Simulation summary

When ZnTa2O6 in P-31m is calculated with NEVPT2, the energy of Ni²⁺'s ³T2 band is 0.98 eV, the energy of Ni²⁺'s ³T1(F) band is 1.67 eV and the energy of Ni²⁺'s ³T1(P) band is 3.30 eV.